Computed values

We ran r²SCAN+rVV10 on Rb6Sn5I6F10 [C2/m, No. 12] and found that its isochoric heat capacity (50 K) is 346 J/(mol K), its isochoric heat capacity (100 K) is 494 J/(mol K), its isochoric heat capacity (200 K) is 599 J/(mol K), its isochoric heat capacity (298 K) is 634 J/(mol K), its isochoric heat capacity (600 K) is 664 J/(mol K) and its isochoric heat capacity (1000 K) is 670 J/(mol K).
When LaCuZnP2 [P3m1, No. 156] is calculated with r²SCAN, the isochoric heat capacity (50 K) is 36.5 J/(mol K), the isochoric heat capacity (100 K) is 75.5 J/(mol K), the isochoric heat capacity (200 K) is 106.5 J/(mol K), the isochoric heat capacity (298 K) is 116.0 J/(mol K), the isochoric heat capacity (600 K) is 122.5 J/(mol K) and the isochoric heat capacity (1000 K) is 124.0 J/(mol K).